DFT results

When monoclinic HgLa₂O₄ (C2/m) (ion: Cu, by: interstitial, directions: 1) is calculated with a learned potential (on structures that it relaxed and DFT didn't), the MLIP migration barrier of interstitial Cu along the lowest-energy path is 0.45 eV.